First-principles data

Pt₅Pd₃ (#166), Ni incorporated on the Pd sublattice (NiPd), substitution level 1/12 by HISS (remark: doubtful) => net spin moment of the cell 17.35 μB